FeThSi [I4_1md, No. 109] was studied in DFT (r2SCAN), where its magnetic moment equals 0.00 μB/formula unit.
Within DFT (r2SCAN), SnNiMn [F-43m, No. 216] is found to have a magnetic moment of 3.73 μB/formula unit.
InCoPt2 [P4/mmm, No. 123] was studied in DFT (PBEsol) (remark: another spin order may be lower), where its magnetic moment equals 1.82 μB/formula unit.
GeNi4O7 [P6_3, No. 173] was studied in DFT (r2SCAN), where its magnetic moment equals 0.00 μB/formula unit.
Within WC, AlCo2Ge [Fm-3m, No. 225] is found to have a magnetic moment of 1.15 μB/formula unit.
Within DFT-LDA, PbCoMgLi [F-43m, No. 216] (remark: doubtful) is found to have a magnetic moment of 0.00 μB/formula unit.
Within DFT-LDA, ReKCl6 [Fm-3m, No. 225] (remark: another spin order may be lower) is found to have a magnetic moment of 2.0 μB/formula unit.
SrCaO4H2 [C2/m, No. 12] was studied in DFT (r2SCAN), where its magnetic moment equals 0.00 μB/formula unit.
Within vdW-DF-C09, YRu3AlSb [P-6m2] is found to have a magnetic moment of 0.34 μB/formula unit.
AlBa3N3 [P2_1/c, No. 14] was studied in hybrid DFT (HSE06), where its magnetic moment equals 0.00 μB/formula unit.
Within hybrid DFT (HSE06), calcium ferrite-type CaAl2O4 [Pnma] is found to have a magnetic moment of 0.00 μB/formula unit.
Within MS2, Sn4CrZn7N12 [Pmn2_1, No. 31] is found to have a magnetic moment of 0.00 μB/formula unit.
Within DFT (r2SCAN), HfCrCuSe4 [Imma, No. 74] is found to have a magnetic moment of 0.00 μB/formula unit.
Within DFT (r2SCAN), Ir4FeLa2Ge3 [P-4m2, No. 115] (remark: not the ground state) is found to have a magnetic moment of 2.77 μB/formula unit.
Within DFT (PBEsol), NiFe3 [P2/m, No. 10] is found to have a magnetic moment of 8.15 μB/formula unit.
AlVNAs [P3m1, No. 156] was studied in PW91 (remark: another spin order may be lower), where its magnetic moment equals 2.00 μB/formula unit.
Within DFT (r2SCAN), UHgSr2O6 [C2/m, No. 12] is found to have a magnetic moment of 0.00 μB/formula unit.
Within DFT (r2SCAN), HfVS4 [I-4, No. 82] (remark: another spin order may be lower) is found to have a magnetic moment of 1.00 μB/formula unit.
GaMn3 [Pmm2, No. 25] was studied in HSE12s (remark: another spin order may be lower), where its magnetic moment equals 13.34 μB/formula unit.
Zr4C3 [P2/c, No. 13] was studied in DFT (r2SCAN), where its magnetic moment equals 0.00 μB/formula unit.
Within r²SCAN+U+rVV10, Co2AgTlBr6 [C2/c, No. 15] is found to have a magnetic moment of 0.00 μB/formula unit.
Within DFT (r2SCAN), Fe3N [C2221] is found to have a magnetic moment of 0.00 μB/formula unit.
NiHf2P [P2_1/m, No. 11] was studied in DFT (r2SCAN), where its magnetic moment equals 0.00 μB/formula unit.
Within RPBE, Fe3N4 [Fd-3m] (remark: another spin order may be lower) is found to have a magnetic moment of 3.08 μB/formula unit.